Ba2CaF6 (Immm), Nd on Ca's site
functional: r²SCAN with HSE06 band edges
remark: further charges may be stable; 4f levels left out
(+/0) charge transition level above the VBM: 7.68 eV
(+/0) charge transition level below the CBM: 0.98 eV
(0/-) charge transition level above the VBM: 8.36 eV
(0/-) charge transition level below the CBM: 0.30 eV